DFT results

With DFT-r2SCAN, we obtain for LiCu6Al (Amm2, no. 38) a cell volume (16 atoms) of 189.8 Å³.

With r2SCAN+D4, we obtain for PHSF2 (P2_1/c, no. 14) a cell volume of 325.6 Å³ and a number of formula units Z of 4.

With DFT (LDA), we obtain for YScInN3 (P2/m, no. 10) a cell volume (Z = 2) of 149.0 Å³ and a volume per atom of 12.42 Å³.

With DFT-PBEsol, we obtain for bismuth trisulfide (Bi2S3) (Pccn, no. 56) a cell volume of 543.4 Å³, a number of formula units Z of 4 and a volume per atom of 27.17 Å³.

Calculations on hafnium monosulfide (HfS) (I4_1md, no. 109) with CHGNet 0.3.0 (machine-learned potential) yield a cell volume of 138.5 Å³ and a number of formula units Z of 4.

Calculations on TiSi2O6 (C2, no. 5) with DFT-PBEsol yield a cell volume (18 atoms) of 265.4 Å³.

Calculations on C10H4F2 (P21/c) with r2SCAN+rVV10 yield a cell volume (32 atoms) of 343.7 Å³ and a volume per atom of 10.74 Å³.

Calculations on titanium monocarbide (TiC) (P3m1, no. 156) with DFT-PBE yield a cell volume of 113.6 Å³ and a number of atoms in the cell of 10.

With BEEF-vdW, we obtain for SrAu2O2 (I4_1/amd, no. 141) a cell volume (Z = 4) of 373.3 Å³.

With SevenNet-0 (machine-learned potential), we obtain for Ru2Ni4AlGe5 (I4/mmm, no. 139) a cell volume of 323.1 Å³ and a number of formula units Z of 2.

Calculations on EuPd2PtP (P4/nmm, no. 129) with DFT-r2SCAN yield a cell volume of 181.8 Å³ and a number of atoms in the cell of 10.

With DFT-r2SCAN, we obtain for Hf4CN3 (Pm-3m, no. 221) a cell volume of 94.44 Å³ and a number of formula units Z of 1.

Calculations on RbKTeSe2 (Cmc21) with DFT-r2SCAN yield a cell volume of 682.4 Å³, a number of formula units Z of 4 and a volume per atom of 34.12 Å³.

With r2SCAN+rVV10, we obtain for SnSb4Te7 (P-3m1, no. 164) a cell volume of 391.2 Å³ and a number of atoms in the cell of 12.

With PET-OMat-S+D3(BJ) (machine-learned potential), we obtain for AsTeS2 (P1, no. 1) a cell volume (Z = 2) of 204.2 Å³.

With PBE+D3(BJ), we obtain for InGaS2 (R3m, no. 160) a cell volume (hexagonal axes) of 284.6 Å³ and a number of formula units Z of 3.